1. MoLuO4 in C2/c: r2SCAN MFP below which phonons contribute 50% of κ_lat at 300 K (r²SCAN, BTE) 38.4 nm, four-phonon scattering rate of heat-carrying phonons normalized to their total rate at 300 K (Boltzmann equation, r2SCAN functional) 3.7 %
2. Hf7TiO16 in P-1: r2SCAN MFP below which phonons contribute 50% of κ_lat at 300 K (r²SCAN, BTE) 43.3 nm, four-phonon scattering rate of heat-carrying phonons normalized to their total rate at 300 K (Boltzmann equation, r2SCAN functional) 5.2 %